Formula, Symmetry, Theory, Remark, Result
CsCl-type AlRu, -, PBEsol, -, cell volume V (2 atoms) 26.37 Å³
trigonal Cd2ZnS3, P3m1, PBEsol, -, unit cell volume 274.6 Å³; number of atoms in the cell 12
tetragonal Lu2Si2O7, P41212, r2SCAN, -, volume of the unit cell 513.5 Å³; number of formula units Z 4
tetragonal TiZrC2, P4/mmm, SevenNet-0 (machine-learned potential), -, unit cell volume 47.24 Å³; number of atoms in the cell 4
CsKAgBiI5Br, Imm2, PET-OMAD-S (machine-learned potential), -, volume of the conventional unit cell (20 atoms) 823.5 Å³; volume per atom 41.17 Å³
monoclinic BeSiBiSb, Cc, HISS+SOC, -, conventional cell volume 404.8 Å³; number of formula units Z 4; volume per atom 25.30 Å³
tetragonal BaAuRhP2, I-4m2, r2SCAN, -, volume of the conventional unit cell (10 atoms) 214.3 Å³; volume per atom 21.43 Å³
SnSi5C6, Cm, PET-OMat-S (machine-learned potential), -, unit-cell volume (Z = 2) 272.4 Å³; volume per atom 11.35 Å³
CdTlF6, R-3, r2SCAN, doubtful, "unit cell volume (hexagonal axes, 24 atoms) 401.1 Å³"
orthorhombic LiVPO4, Pnma, r2SCAN+U, -, volume of the unit cell (28 atoms) 292.0 Å³
L10 IrV, -, PBE, -, unit-cell volume 27.73 Å³; number of formula units Z 1
trigonal PbMn2O6, P-31m, r2SCAN+U, -, unit cell volume 96.57 Å³; number of atoms in the cell 9; volume per atom 10.73 Å³
trigonal BaNiZnF6, P312, PBEsol+U, -, cell volume 136.5 Å³; number of formula units Z 1
orthorhombic Hf3Co2Ge3, Cmcm, SevenNet-l3i5 (machine-learned potential), -, volume of the unit cell (Z = 4) 519.3 Å³
orthorhombic Ga3AlNP3, Amm2, PBEsol, -, volume of the unit cell 280.3 Å³; number of formula units Z 2; volume per atom 17.52 Å³
monoclinic TeSe2, C2, r2SCAN+rVV10, -, cell volume V 172.9 Å³; number of formula units Z 2